First-principles data

Q: What does r2SCAN+rVV10 give for amorphous Zn56Ge24In20 oxide (remark: a learned potential made the glass)?
A: The harmonic heat capacity (100 K) is 0.213 J/(g K), the harmonic heat capacity (150 K) is 0.303 J/(g K), the harmonic heat capacity (200 K) is 0.371 J/(g K), the harmonic heat capacity (250 K) is 0.421 J/(g K), the harmonic heat capacity (300 K) is 0.458 J/(g K) and the harmonic heat capacity (400 K) is 0.506 J/(g K).

Q: What does r2SCAN+rVV10 give for amorphous Si56La30Mg8K6 oxide (remark: a learned potential made the glass)?
A: The harmonic heat capacity (100 K) is 0.222 J/(g K), the harmonic heat capacity (150 K) is 0.323 J/(g K), the harmonic heat capacity (200 K) is 0.401 J/(g K), the harmonic heat capacity (250 K) is 0.463 J/(g K), the harmonic heat capacity (300 K) is 0.513 J/(g K) and the harmonic heat capacity (400 K) is 0.585 J/(g K).

Task: estimate the r2SCAN+rVV10 result for amorphous Sb13Se48Te39 (remark: a learned potential made the glass).
Answer: harmonic heat capacity (500 K) 0.238 J/(g K) and harmonic heat capacity (600 K) 0.239 J/(g K)

Task: estimate the r2SCAN+rVV10 result for glassy Hf20Al10.9Si2.1Ti2.1O64.9 (remark: a learned potential made the glass).
Answer: harmonic heat capacity (100 K) 0.132 J/(g K), harmonic heat capacity (150 K) 0.206 J/(g K), harmonic heat capacity (200 K) 0.267 J/(g K), harmonic heat capacity (250 K) 0.315 J/(g K), harmonic heat capacity (300 K) 0.351 J/(g K) and harmonic heat capacity (400 K) 0.399 J/(g K)

Task: estimate the r2SCAN+rVV10 result for glassy La30.4Sc9.6O60 (remark: a learned potential made the glass).
Answer: harmonic heat capacity (100 K) 0.183 J/(g K), harmonic heat capacity (150 K) 0.262 J/(g K), harmonic heat capacity (200 K) 0.315 J/(g K), harmonic heat capacity (250 K) 0.350 J/(g K), harmonic heat capacity (300 K) 0.374 J/(g K) and harmonic heat capacity (400 K) 0.401 J/(g K)

Task: estimate the r2SCAN+rVV10 result for glassy AgTe (atomic ratio Ag:Te = 21:79) (remark: a learned potential made the glass).
Answer: harmonic heat capacity (500 K) 0.201 J/(g K) and harmonic heat capacity (600 K) 0.201 J/(g K)

Task: estimate the r2SCAN+rVV10 result for glassy Si25B10.2Ba2.7O50.3N11.8 (remark: a learned potential made the glass).
Answer: harmonic heat capacity (100 K) 0.241 J/(g K), harmonic heat capacity (150 K) 0.372 J/(g K), harmonic heat capacity (200 K) 0.486 J/(g K), harmonic heat capacity (250 K) 0.584 J/(g K), harmonic heat capacity (300 K) 0.668 J/(g K) and harmonic heat capacity (400 K) 0.798 J/(g K)